Calculated properties

[r2SCAN with spin–orbit coupling] T2-MgAl2C2, electron transport: thermopower at 900 K for a doping level of 1e+18 cm⁻³ = -674 μV K⁻¹, thermopower at 900 K for a doping level of 1e+19 cm⁻³ = -476 μV K⁻¹, thermopower at 900 K for a doping level of 1e+20 cm⁻³ = -282 μV K⁻¹, thermopower at 900 K for a doping level of 1e+21 cm⁻³ = -113 μV K⁻¹
[DFT-r2SCAN] Ba2In4GaGe3 (P-4m2): Ge-4p N(E_F) per eV per Ge atom = 0.17
[DFT-r2SCAN] Ca2HfPt7P3 (I-4m2): ε_2 at 0.5 eV excluding the intraband (Drude) term = 24, ε_2 at 0.75 eV excluding the intraband (Drude) term = 25, ε_2 at 1 eV excluding the intraband (Drude) term = 34, ε_2 at 1.25 eV excluding the intraband (Drude) term = 26, ε_2 at 1.5 eV excluding the intraband (Drude) term = 30, ε_2 at 2 eV excluding the intraband (Drude) term = 18
[DFT-r2SCAN] Sr2Ca2AsBiO (I4mm), -3% biaxial strain in the (110) plane: strong optical absorption onset E_onset at 10 μm⁻¹ = 2.377 eV, reflectance at 589 nm = 27.98 %, n(589 nm) = 3.228, n(193 nm) = 1.487, extinction coefficient at 193 nm = 1.927
[r2SCAN+U] Ba3AgCr4(PO4)8 (P1): ρ_calc = 3.93 g cm⁻³, energy above the lowest-energy combination of other phases = 40 meV/atom, DOS at the Fermi level = 0.13 per eV per atom
[DFT-r2SCAN] Mg3Nb2O8 (C2/m): electronic dielectric constant = 3.46, lattice contribution to the permittivity ε_latt = 5.07, index of refraction = 1.86, linear birefringence = 0.045, below-gap reflectance = 0.090, electronic polarizability = 16.5 Å³ per formula unit
[r2SCAN+rVV10] LiAl(NH2)4 (P21/c), excess electron self-trapped as a small polaron (remark: no self-trapped carrier was found): self-trapping energy = 0.00 eV
[DFT-r2SCAN] Ta4Nb4Rh (I4/mmm): average volume per atom = 17.4 Å^3/atom
[optB86b-vdW] CaMn2Bi2 (P21/m) (remark: not the ground state): magnetic moment = 1.33 μB/atom
[r2SCAN+rVV10] C4H12AuN (P4/nmm): principal EFG component V_zz at the N site = 0.102 ×10²¹ V/m², electric field gradient asymmetry η at the nitrogen nucleus = 0.00, magnitude of the N quadrupole coupling constant = 0.050 MHz, position of the highest-frequency peak in the nitrogen NQR spectrum = 0.038 MHz, principal EFG component V_zz at the C site = 4.24 ×10²¹ V/m², electric field gradient asymmetry η at the carbon nucleus = 0.05
[DFT-r2SCAN] SrCu9Al4 (I4/mcm): Sr-4d N(E_F) per eV per Sr atom = 0.61, Cu-3d N(E_F) per eV per Cu atom = 0.12, Al-3p N(E_F) per eV per Al atom = 0.67
[r2SCAN+rVV10] K2PbCeS4 (P2/m): m_h* (8° from a) = 0.47 m_e, hole effective mass along [010] = 1.4 m_e, hole effective mass at 8° from the normal to the ab plane = 3.6 m_e
[DFT-r2SCAN] HgCdF6 (R-3): calculated direct band gap = 0.95 eV, bandgap calculated with spin–orbit coupling (SOC) = 0.89 eV
[DFT-r2SCAN] Ti5Ir6Al (Immm): magnetic moment = 0.00 μB/atom
[DFT-r2SCAN] Eu2O2(CO3) (Cmcm): O 2p orbital occupancy per atom = 4.7, centre of gravity of the occupied O 2p states with respect to the top of the valence band = -3.08 eV
[r2SCAN+rVV10] Pb3MgCl8 (R-3m): principal EFG component V_zz at the Pb site = 13.9 ×10²¹ V/m², electric field gradient asymmetry η at the lead nucleus = 0.15, principal EFG component V_zz at the Mg site = 0.34 ×10²¹ V/m², electric field gradient asymmetry η at the magnesium nucleus = 0.00, magnitude of the Mg quadrupole coupling constant = 1.65 MHz, position of the highest-frequency peak in the magnesium NQR spectrum = 0.494 MHz
[DFT-r2SCAN] chalcopyrite AgAlS2 (I-42d), (101) surface, ending in Ag over S, from the bulk band edges: valence band maximum below the vacuum level = 6.09 eV
[DFT-r2SCAN] RuB2 on AlN(0001): interface energy per unit area = 2.63 J m⁻²
[r2SCAN+rVV10] P42/mnm CrO2(100) on Fm-3m Al(111), fit 4: ideal work of separation (W_sep) = 3.82 J m⁻², shortest film–substrate distance = 1.81 Å, Φ(CrO2) − Φ(Al) = 2.39 eV
[DFT-PBEsol] AlRhPdZn (F-43m): bulk modulus B = 189 GPa
[r2SCAN+U] SrMoO3 (P21/m): incompressibility K = 176 GPa
[HSE06 with spin–orbit coupling] YRhTe (F-43m): Seebeck coefficient α at 600 K without doping = 148 μV K⁻¹, Seebeck coefficient α at 900 K without doping = 74 μV K⁻¹
[r2SCAN with HSE06 band edges] ZnRhF5 (C2/c), Zn_{i} (remark: further charges may be stable): number of unpaired electrons in the +2 charge state = 0.00, number of unpaired electrons in the +1 charge state = 1
[DFT-r2SCAN] NaSb(SO4)2 (C2/m): E_hull = 33 meV/atom, atomization energy per atom = 4.22 eV per atom, ρ_calc = 3.34 g cm⁻³, heat of formation with spin-orbit effects included = -1.527 eV per atom; vs experiment: NaSb(SO4)2 (phase not stated): density = 3.2298 g/cm³ (277 K)
[DFT-r2SCAN] ScCr2B6 (P6/mmm): reflectivity (450 nm) = 48 %, reflectivity (550 nm) = 51 %, reflectivity (633 nm) = 50 %, reflectivity (650 nm) = 51 %
[DFT-r2SCAN] TiTa2Rh5 (Pbam): electronic density of states at the Fermi level N(E_F) = 0.72 per eV per atom
[SG4] ZnCd3S3Se (P3m1), at 1 GPa (remark: doubtful): mean clamped-ion dielectric constant = 6.613, isotropically averaged refractive index n(λ → ∞) = 2.571
[DFT-HSE06] ZnPdCl6 (P-31c): calculated band gap = 2.66 eV
[DFT-r2SCAN] SrNi2Sn (Pmma): absorption cross section per particle volume (C_abs/V) for a small sphere immersed in water, 400 to 700 nm = 27 μm²/μm³, absorption cross section per particle volume (C_abs/V) for a small sphere immersed in water, 700 to 1350 nm = 6.7 μm²/μm³
[DFT-r2SCAN] CrMnPd4Ga2 (P4/mmm): magnetic moment on the chromium atom = -3.55 μB, magnetic moment on the manganese atom = 4.09 μB
[r2SCAN with spin–orbit coupling] Na4MgGe2S6 (C2): r2SCAN-calculated gap including spin-orbit effects = 3.00 eV
[DFT-r2SCAN] MgBeS2 (I-42d): electron effective mass m* = 0.42 m_e